Simulation summary

[rev-vdW-DF2] CsTaCl6 [C2/c]: ΔE_rxn for hydrolytic decomposition yielding HCl = -0.22 eV per H₂O